First-principles data

When PtAu₂Zn₄ [Cmmm, #65] is calculated with r2SCAN, the ratio of absorption cross-section to particle volume for a small sphere suspended in water at wavelengths of 400 to 700 nm is 25 μm²/μm³ and the ratio of absorption cross-section to particle volume for a small sphere suspended in water at wavelengths of 700 to 1350 nm is 2.7 μm²/μm³. We ran r2SCAN on NiAl₃ [Pnma, #62] and found that its atomic volume is 14 A^3/atom.